Formula	Space group	Case	Theory	Remark	Result
Ca2Pd3Sn5 intermetallic	Cmc21	-	r2SCAN	-	Ca 3d partial density of states at the Fermi level per eV per Ca atom 0.23; Pd 4d partial density of states at the Fermi level per eV per Pd atom 0.14; Sn 5s partial density of states at the Fermi level per eV per Sn atom 0.061; Sn 5p partial density of states at the Fermi level per eV per Sn atom 0.30
C8H2Ag5N5O9	P-1	-	r2SCAN+rVV10	-	average Bader charge of Ag 0.65 e; average Bader charge of C 0.02 e; average Bader charge of O -0.56 e; average Bader charge of N 0.27 e
yttrium tungsten oxide Y2WO6	P212121	Zr_Y, Wyckoff position 4a (0.02, 0.1, 0.47)	r2SCAN with HSE06 band edges	further charges may be stable	trap level Et − Ev (0/+) 3.84 eV; trap depth Ec − Et (0/+) 1.15 eV
La3Mo4O16F	P-1	Nb_Mo, lattice site 2i, frac. coords [0.31, 0.09, 0.01]	r2SCAN with HSE06 band edges	further charges may be stable	trap level Et − Ev (-/0) 1.27 eV; trap depth Ec − Et (-/0) 3.82 eV
γ-Hf(H2PO4)(PO4)·2H2O	-	-	r2SCAN+rVV10	-	formation energy relative to the convex hull 12 meV per atom; crystal binding energy relative to isolated atoms 5.00 eV atom⁻¹; calculated density 3.20 g cm⁻³; formation energy with SOC -2.033 eV atom⁻¹
R-3m RbNdS2(0001) on R-3m RbHoSe2(0001), fit 2	-	-	r2SCAN+rVV10	-	work of interfacial separation 1.20 J/m²; shortest interatomic distance across the interface 3.34 angstrom; interfacial dipole energy -0.117 eV
Ti2TaSn intermetallic	Ama2	-	AM05	-	N(E) within ~0.2 eV of EF 1.510 states/eV per atom
MgGe2O5	P-1	Al_Mg, in the growth regime where the defect forms most readily	r2SCAN with HSE06 band edges	-	formation energy with the Fermi level at midgap -0.09 eV
YCo2B2C	I4/mmm	-	r2SCAN	-	magnetic moment 0.00 μ_B/atom
Mg2Pd3Au2 intermetallic	C2/m	-	r2SCAN	-	DOS at the Fermi level (SOC included) 0.35 per eV per atom
Rh3In intermetallic	I4/mmm	-	PBEsol	-	N(E) within ~0.2 eV of EF 1.050 states/eV per atom; average Fermi velocity 1.935 10⁵ m/s; direction-averaged Drude plasma frequency 2.515 eV; Drude plasma frequency for light polarized in the basal plane 2.466 eV; unscreened plasma frequency along c 2.609 eV; orientation-averaged ρλ product 21.73 10⁻¹⁶ Ω m²
I4/mmm SrGa4(101)/P21/c Ba2TiO4(010)	-	-	r2SCAN+rVV10 with HSE06 band edges	this method failed a lab check: a barrier's change between two metals on one substrate	φBn 1.30 eV; φBp 4.46 eV
lithium magnesium vanadium oxide LiMgVO4	Cmcm	hole transport	r2SCAN + spin-orbit coupling	-	maximum power factor divided by relaxation time at room temperature 12 ×10¹⁰ W/(m K² s); maximum power factor divided by relaxation time at 600 K 33 ×10¹⁰ W/(m K² s); maximum power factor divided by relaxation time at 900 K 47 ×10¹⁰ W/(m K² s)
rubidium chromium sulfide RbCr3S5	C2/m	evaluated at temperature T = 600 K	r2SCAN	-	percentage ratio of third-order to harmonic forces under classical thermal sampling 23; four-phonon percentage of the total scattering rate of heat-carrying phonons 16; percentage contribution of tunneling to thermal conductivity 9
potassium yttrium chromium selenide K3Y2CrSe6	C2/m	-	HSE06	-	calculated direct band gap 2.21 eV
Li6CoOF6	C2/m	-	r2SCAN+U	-	effective electron mass in the b direction 2.0 m₀; electron effective mass me* along the c direction 9.6 m₀
Y3Pd2Zn9 intermetallic	Immm	-	r2SCAN	-	occupation n_4d per Y atom 2.6; yttrium 4d band centre (filled states only, Fermi level at zero) -2.20 eV; occupation n_4d per Pd atom 9.5; palladium 4d band centre (filled states only, Fermi level at zero) -3.23 eV; occupation n_3d per Zn atom 10; zinc 3d band centre (filled states only, Fermi level at zero) -7.45 eV
potassium cobalt iridium sulfide KCoIrS3	P21/m	-	r2SCAN	-	spacing between the uppermost valence band and the next one of like spin 0.10 eV
Ti2CoGa2	I41/amd	-	r2SCAN	-	occupation n_4p per Ga atom 2.5; gallium 4p band centre (filled states only, Fermi level at zero) -3.24 eV
Zr6AuSb2	P-62m	-	r2SCAN	-	volume per atom 22.3 A^3/atom
Ti2PtNiSi2	R3m	-	r2SCAN	-	direction-averaged hole mass mh (harmonic mean) 1.108 m₀; median photon energy of the optical transitions 2.972 eV
ScZrFe4 intermetallic	F-43m	double counting: fixed, bands: r2scan, kelvin: 600	r2SCAN+DMFT at 600 K with a fixed double counting, paramagnetic	-	Eg (DMFT, paramagnetic) 0.0 eV; largest long-time local moment (z component, paramagnetic DMFT) 0.84 μ_B; highest DMFT-calculated instantaneous local moment along the quantization axis 1.98 μ_B
CuSCN	P63mc	-	r2SCAN	-	Cu-projected ⟨ωph⟩ 123 cm^-1; C-projected ⟨ωph⟩ 722 cm^-1; N-projected ⟨ωph⟩ 557 cm^-1; S-projected ⟨ωph⟩ 297 cm^-1
spinel CuInSnS4	Imma	evaluated at temperature T = 600 K	r2SCAN	-	frequency at which the normalised accumulated lattice thermal conductivity reaches 50% 37 cm^-1; frequency at which the normalised accumulated lattice thermal conductivity reaches 90% 108 cm^-1